Simulation summary

r2SCAN run on NiO6Sr2Te (Fm-3m, No. 225) finished: crystal density = 6.15 g/cc, signed distance to the hull of all other phases (positive above) = 9 meV atom⁻¹, cohesion energy = 4.88 eV per atom; vs lab value: NiO6Sr2Te (monoclinic distorted perovskite, C2/m): density 6.15 g/cm³ (X-ray density, X-ray diffraction)